First-principles data

Task: estimate the r2SCAN+SOC result for Al3Ni12Co (space group P4/mmm).
Answer: spin magnetisation 0.47 T